Simulation summary

Within r²SCAN, F2 S1 V2 in R3m, no. 160 is found to have a conventional cell volume (hexagonal axes) of 205.5 Å³ and a number of formula units Z of 3. the bismuth tin telluride Bi$_2$Sn$_2$Te$_3$ in R$\bar{3}$m, no. 166 was studied in rev-vdW-DF2, where its conventional cell volume (hexagonal axes) equals 690.9 Å³, its number of atoms in the cell equals 21 and its volume per atom equals 32.90 Å³. intermetallic Ba$_7$Pt$_5$ in C2/m, no. 12 was studied in r²SCAN, where its conventional cell volume (Z = 2) equals 851.5 Å³. Within SevenNet-0 (machine-learned potential), intermetallic Fe$_5$Ir in Cmmm, no. 65 is found to have a conventional cell volume of 144.9 Å³ and a number of atoms in the cell of 12. Within PET-OMAD-S (machine-learned potential), intermetallic Cu$_4$CdAl in C2/m, no. 12 is found to have a conventional cell volume (Z = 2) of 157.8 Å³. Within GGA-PBEsol, intermetallic CaPdPtGa$_2$ in I$\bar{4}$m2, no. 119 is found to have a conventional cell volume (Z = 2) of 181.5 Å³ and a volume per atom of 18.15 Å³. As3 Ga4 Sb1 in Pm, no. 6 was studied in HSE, where its conventional cell volume equals 194.3 Å³ and its number of formula units Z equals 1. Within r2SCAN+rVV10, the copper magnesium indium selenide CuMg$_2$InSe$_4$ in Cm, no. 8 is found to have a conventional cell volume (Z = 2) of 402.1 Å³ and a volume per atom of 25.13 Å³.